Compound & Space group & experimental value & Theory & Mass density [g/cc] & E$_{hull}$ (compound itself excluded from the hull) [meV per atom] & Atomization energy per atom [eV per atom] \\
\hline
calcite lutetium orthoborate & R$\bar{3}$c, #167 & LuBO3 (phase not stated): density 6.9 g/cm³ & r²SCAN & 6.89 & 13 & 7.13 \\